First-principles data

Crystal & Space group & Method & Calculated energy gap [eV] \\
\hline
Ta2Zn & Fmmm & r2SCAN & 0.00 \\